Computed values

CuAlSe2 (R3m); optB88-vdW; volume of the unit cell (hexagonal axes, Z = 3) 269.8 Å³; volume per atom 22.48 Å³
FeCo7 (R-3m); r2SCAN; unit cell volume (hexagonal axes) 520.3 Å³; number of atoms in the cell 48
monoclinic Sr₂Pd₂In₃ (No. 12); r2SCAN; cell volume (14 atoms) 353.4 Å³; volume per atom 25.25 Å³
LiMg14AlO16 (Pmmm); r2SCAN; volume of the unit cell 292.8 Å³; number of atoms in the cell 32
triclinic Bi₁₁PtTa₃MoO₂₈ (No. 1); r2SCAN; unit cell volume 651.2 Å³; number of atoms in the cell 44
rhombohedral Ru₄GeSi₃ (No. 146); revTPSS; cell volume (hexagonal axes) 316.1 Å³; number of atoms in the cell 24
ZnF2 (Pa-3); r2SCAN; cell volume V (Z = 4) 126.1 Å³
hexagonal Ca₄PdCuZn₂ (No. 187); BEEF-vdW; unit cell volume 233.0 Å³; number of atoms in the cell 8
Nb5Co (P2/m); HISS; volume of the unit cell 98.85 Å³; number of formula units Z 1
GaAlP2 (P3m1); HSE06; cell volume V 245.6 Å³; number of formula units Z 3
rhombohedral LuAlO₃ (No. 167); MACE-MPA-0 (machine-learned potential); volume of the conventional unit cell (hexagonal axes) 299.6 Å³; number of formula units Z 6; volume per atom 9.988 Å³
orthorhombic CaMgScGe₂ (No. 65); PBEsol; unit cell volume (Z = 4) 419.5 Å³
monoclinic Y₄CI₅ (No. 12); r²SCAN+rVV10; unit cell volume (Z = 2) 607.6 Å³
triclinic Rb₈Rh₂O₉ (No. 2); r2SCAN; unit-cell volume (19 atoms) 430.0 Å³; volume per atom 22.63 Å³
rhombohedral MgGeSb₂ (No. 166); PET-OMat-S (machine-learned potential); unit-cell volume (hexagonal axes) 305.6 Å³; number of atoms in the cell 12
hexagonal Hf₃Cu₄Si₂ (No. 189); MACE-MPA-0 (machine-learned potential); volume of the unit cell (9 atoms) 136.9 Å³
trigonal NaNiIO₆ (No. 149); r²SCAN+U+rVV10; cell volume 106.8 Å³; number of atoms in the cell 9
BeCu3Te4 (P-43m); r2SCAN; cell volume 194.4 Å³; number of formula units Z 1; volume per atom 24.30 Å³
V6WAl (Pm-3); r2SCAN; cell volume (Z = 1) 110.9 Å³
hexagonal YMn₆Sn₄Ge₂ (No. 191); PET-OMat-S (machine-learned potential); unit-cell volume 216.2 Å³; number of atoms in the cell 13; volume per atom 16.63 Å³
In3Ga2AlP6 (P3m1); GFN1-xTB (tight binding); unit cell volume 288.3 Å³; number of atoms in the cell 12
trigonal K₃YIr₂O₉ (No. 164); r2SCAN; cell volume V (15 atoms) 197.8 Å³
rhombohedral AsSb₂Te₄ (No. 166); BEEF-vdW; unit cell volume (hexagonal axes, Z = 3) 682.5 Å³
CaNi4S8 (R-3m); PET-OMat-S (machine-learned potential) (remark: not the ground state); cell volume (hexagonal axes, Z = 3) 779.6 Å³
tetragonal CaTi₂Sb₂O (No. 123); r2SCAN; volume of the conventional unit cell (6 atoms) 127.4 Å³
Cs4ZnGe3Cl12 (R3m); r²SCAN+rVV10; unit cell volume (hexagonal axes) 1763 Å³; number of atoms in the cell 60
tetragonal K₃VO₄ (No. 121); PET-OMat-S+D3(BJ) (machine-learned potential); conventional cell volume 324.6 Å³; number of formula units Z 2
InAlGa2As2Sb2 (Cm); HSE06; volume of the unit cell 435.0 Å³; number of formula units Z 2
orthorhombic BaLaCuTe₃ (No. 62); r²SCAN+rVV10; unit cell volume (Z = 4) 802.6 Å³
Ni4AlSi3 (Pm); r2SCAN; volume of the unit cell 97.04 Å³; number of formula units Z 1; volume per atom 12.13 Å³
tetragonal InPtPd₂ (No. 123); PET-OMAD-S (machine-learned potential); cell volume (4 atoms) 62.83 Å³
triclinic In₂Al₂AsSb₃ (No. 1); PBEsol; unit cell volume 240.2 Å³; number of formula units Z 1